Simulation summary

Formula, Space group, Case, Functional, Remark, Result, measured
NiGeO3, Cmcm, -, HSE06 hybrid DFT, -, theoretical E_g 3.55 eV, -
Pt2S2Se4Zr, No. 156, -, rVV10, -, heat of formation -0.75 eV atom⁻¹, -
CuHfZr2, No. 123, -, r2SCAN meta-GGA, -, heat of formation -0.08 eV atom⁻¹, -
BaF11LiZr2, No. 87, -, r2SCAN meta-GGA, -, mean atoms-in-molecules (AIM) basin volume for Li 3.3 Å^3; mean atoms-in-molecules (AIM) basin volume for Ba 23.7 Å^3; mean atoms-in-molecules (AIM) basin volume for Zr 9.2 Å^3; mean atoms-in-molecules (AIM) basin volume for F 13.0 Å^3, -
Ag(001) on a MoSi2(101) substrate, -, -, r²SCAN+rVV10, -, "separation work 2.40 J/m²; effective work of adhesion min(W_sep, 2γ_metal) 2.40 J/m²; Young–Dupré contact angle 31 degrees; interfacial separation 1.93 Å", -
Ca2CuO3, No. 71, -, r2SCAN meta-GGA, -, "RMS atomic displacement (Ca, a axis, 298 K) 0.075 Å; b-axis RMS displacement of Ca at 298 K 0.080 Å; rms displacement of Ca along c at 298 K 0.068 Å; RMS atomic displacement (Cu, a axis, 298 K) 0.083 Å; b-axis RMS displacement of Cu at 298 K 0.055 Å; rms displacement of Cu along c at 298 K 0.061 Å", -
CrGaGeO6, No. 102, at T = 600 K, r²SCAN+U, -, lattice component of thermal conductivity (κ_l) 5.4 W/(m·K); isotope-pure lattice thermal conductivity (LTC) 5.4 W/(m·K); lattice contribution to the thermal conductivity with 100 nm grains 4.5 W/(m·K); lattice component of thermal diffusivity 1.3 mm²/s; constant-volume heat capacity 3.98 MJ/(m³ K); heat-capacity-weighted phonon–phonon linewidth in per cent of frequency 4.9, -
Cs4O4Ru, No. 12, -, r2SCAN meta-GGA, -, unit cell dimension a 10.41 Å; lattice constant b 6.707 Å; lattice constant c 6.713 Å; density 5.200 g/cm3; mean nearest-neighbour distance 2.367 Å; angle β between the conventional lattice vectors a and c 108.4 degrees, -
ordered In0.5Ga0.5As0.25Sb0.75, No. 115, -, HSE06 hybrid DFT, -, wavenumber of the lowest-lying optical phonon at the Brillouin zone centre (negative if imaginary) 45.78 1/cm, -
Co2HfZn, No. 225, -, r2SCAN meta-GGA, -, "absorption cross section per particle volume (C_abs/V) for a small sphere immersed in water, 400 to 700 nm 14 μm²/μm³; absorption cross section per particle volume (C_abs/V) for a small sphere immersed in water, 700 to 1350 nm 4.9 μm²/μm³", -
Ag6As2O13V2, No. 15, -, r2SCAN meta-GGA, -, mean atoms-in-molecules (AIM) basin volume for Ag 17.9 Å^3; mean atoms-in-molecules (AIM) basin volume for V 7.1 Å^3; mean atoms-in-molecules (AIM) basin volume for As 7.5 Å^3; mean atoms-in-molecules (AIM) basin volume for O 12.9 Å^3, -
1T-NbTe2, P-3m1, -, HSE06 hybrid DFT, -, theoretical E_g 0.00 eV, "NbTe2 (phase not stated): band gap = 0 eV (metallic, no gap)"
IrScY, No. 62, -, r2SCAN meta-GGA, -, PDOS(E_F) of yttrium 4d orbitals per eV per atom of Y 0.81; PDOS(E_F) of scandium 3d orbitals per eV per atom of Sc 0.85; PDOS(E_F) of iridium 5d orbitals per eV per atom of Ir 0.15, -
Ru5Sc3Si2, No. 127, -, r2SCAN meta-GGA, -, λ_dip (reflectance) 670 nm; reflectance R(λ_dip) 40 %, -
m-HfO2, -, In–Ba complex (InHf–BaHf), HSE06 hybrid DFT, the host may rearrange around Ba_Hf–In_Hf(0); the host may rearrange around Ba_Hf–In_Hf(-1), (−1/0) level relative to the valence band maximum 0.83 eV; (−1/0) level's depth below the conduction band minimum 4.86 eV, -
Pm-3m HoTl(110) on P4/nmm Ba2OTe(001), -, -, r²SCAN+rVV10 with HSE06 band edges, this method failed a lab check: a barrier's change between two metals on one substrate; 4f levels left out, Schottky barrier Φ_n 0.56 eV; Schottky barrier Φ_p 1.86 eV, -
Ca2SnSe3, Immm, -, r²SCAN+rVV10, -, V_zz at the Ca nucleus -0.027 ×10²¹ V/m²; quadrupole asymmetry parameter for calcium 0.58; magnitude of the Ca quadrupole coupling constant 0.027 MHz; highest Ca NQR frequency 0.006 MHz; V_zz at the Sn nucleus -5.47 ×10²¹ V/m²; quadrupole asymmetry parameter for tin 0.11, -
NiSr2, No. 12, -, r2SCAN meta-GGA, -, V/N 37.6 Å³/atom, -
ordered InAs0.25P0.75(111) slab, No. 38, -, r²SCAN+rVV10, -, surface energy γ 0.95 J/m², -
Sc3PdAu2, P4/mmm, -, r2SCAN meta-GGA, -, maximum ρλ over the transport axes 14.5 ×10⁻¹⁶ Ω m², -
Lu6O12W, No. 148, -, GW (G0W0@r²SCAN), -, theoretical E_g^dir 5.01 eV; renormalisation factor Z at the valence-band maximum 0.78; renormalisation factor Z at the conduction-band minimum 0.79; theoretical band gap with SOC 4.71 eV; theoretical minimum direct band gap with spin-orbit coupling 4.79 eV, -
BaIn2Pd2, No. 129, -, r2SCAN meta-GGA, -, hyperbolic spectral bandwidth Δ(ħω) 0.00 eV; interband ε_2 averaged over 800–2500 nm 37, -
Ba2BeF2S2, No. 72, -, HSE06 hybrid DFT, -, theoretical E_g^dir 4.60 eV, -
N5Sc8, No. 166, -, r2SCAN meta-GGA, -, pressure coefficient dω/dp of the highest optical phonon 4.6 cm-1/GPa; Grüneisen parameter of the highest-frequency mode 0.97; lowest mode Grüneisen constant from 50 cm-1 upwards 0.95; B_0 122 GPa, -